rhombohedral MnZnO3 in R32, no. 155 by PET-OMat-S (machine-learned potential) => conventional cell volume (hexagonal axes) 306.1 Å³, number of atoms in the cell 30, volume per atom 10.21 Å³
trigonal CuNiAlF6 in P-31c, no. 163 by r²SCAN+U => conventional cell volume 205.0 Å³, number of formula units Z 2, volume per atom 11.39 Å³
Sn7Ge6PbSi2 in Pm by DFT-r2SCAN => conventional cell volume 458.6 Å³, number of formula units Z 1, volume per atom 28.66 Å³
orthorhombic ordered Sn0.2Si0.8C in Imm2, no. 44 by MACE-MPA-0 (machine-learned potential) => conventional cell volume 231.4 Å³, number of atoms in the cell 20, volume per atom 11.57 Å³